Calculated properties

r2SCAN+rVV10 predicts that NaCu$_2$HfCl$_8$ (P$\bar{1}$) has a magnitude of the spin contribution to the copper magnetic moment in the presence of SOC of 0.34 Bohr magnetons. r2SCAN+D3 gives a-Ge$_{36}$Sb$_{18}$Se$_{25.3}$Te$_{20.7}$ (remark: a learned potential made the glass) a ΔE$_f$ of -0.028 eV atom⁻¹. r2SCAN with HSE06 band edges gives an InP$_3$/diamond(001) stack (remark: this method failed its lab check) an electron Schottky barrier of 3.79 eV and a hole Schottky barrier of 1.51 eV. r2SCAN+rVV10 predicts that CsCaSmCl6 (P-31c) has an enthalpy of formation of -2.66 eV atom⁻¹. r2SCAN with spin–orbit coupling predicts that electrons in MgGeO$_3$ (P2$_1$/m) has a Seebeck coefficient S at T = 900 K and doping concentration 1e+18 cm⁻³ of -518 uV/K, a Seebeck coefficient S at T = 900 K and doping concentration 1e+19 cm⁻³ of -322 uV/K and a Seebeck coefficient S at T = 900 K and doping concentration 1e+20 cm⁻³ of -144 uV/K. r²SCAN predicts that Sc$_2$Pt$_9$Bi (P4/mmm) has a per-atom electron population of the occupied Sc(3d) states of 1.8, a scandium 3d band centre (filled states only, Fermi level at zero) of -3.31 eV, a per-atom electron population of the occupied Pt(5d) states of 9.0, a platinum 5d band centre (filled states only, Fermi level at zero) of -3.40 eV, a per-atom electron population of the occupied Bi(6s) states of 1.8 and a bismuth 6s band centre (filled states only, Fermi level at zero) of -11.58 eV. r²SCAN predicts that KCrSe$_2$ (R3m) has an electron effective mass in the ab plane of 0.44 m₀ and an electron effective mass along the c axis of 0.86 m₀. r2SCAN+rVV10 predicts that CsHgInBr$_4$ (C2/m) has a principal EFG component V$_{zz}$ at the Cs site of -2.55 ×10²¹ V/m², a Cs quadrupolar asymmetry parameter η$_Q$ of 0.18, a magnitude of C$_Q$(Cs) of 0.211 MHz, a highest Cs NQR frequency of 0.045 MHz, a principal EFG component V$_{zz}$ at the In site of 4.08 ×10²¹ V/m² and an In quadrupolar asymmetry parameter η$_Q$ of 0.33. r²SCAN predicts that Zr$_4$NbC$_4$ (I4/m) has a magnitude of C$_Q$(Nb) of 156 MHz, a highest Nb NQR frequency of 26.1 MHz, a principal EFG component V$_{zz}$ at the C site of -0.98 ×10²¹ V/m² and a C quadrupolar asymmetry parameter η$_Q$ of 0.14. r²SCAN gives Sr$_2$P$_2$O$_7$ (C2/m) (+3.38% shear strain between [001] and [010]) a lowest Γ-point phonon frequency excluding acoustic modes (imaginary reported as negative) of 47.78 cm-1, a mean high-frequency relative permittivity of 2.569 and a directionally averaged long-wavelength refractive index of 1.603. HSE06 predicts that Ga2SbAs (P-6m2) (on the lattice of Al2SbAs) has a computed bandgap energy of 0.00 eV. In the lab, unstrained GaAs0.5Sb0.5 (alloy, F-43m) shows a band gap of 0.81 eV. r²SCAN gives CaInAlS$_4$ (Cmcm) (at 300 K) a phonon frequency at 50% of cumulative κ$_{lat}$ (grain size 100 nm) of 59 cm-1 and a phonon frequency at 90% of cumulative κ$_{lat}$ (grain size 100 nm) of 168 cm-1. r2SCAN+rVV10 with HSE06 band edges predicts that the point defect $\mathrm{V_{Te}}$ in BiSb$_3$Te$_6$ (R3m) (site 3a at 0 0 0.91, in the growth that favours it most) (remark: further charges may be stable) has a formation energy ΔE$_f$ with the Fermi level at the center of the bandgap of 1.40 eV. r²SCAN predicts that NpB$_2$ (P6/mmm) has an average QTAIM charge of Np of 1.20 e and an average QTAIM charge of B of -0.60 e. PET-OMat-S (machine-learned potential) gives NbSi$_2$C$_3$ (P3m1) an enthalpy of formation of 0.02 eV atom⁻¹. HSE06 predicts that SnP$_2$ (Cmmm) has a computed bandgap energy of 0.00 eV.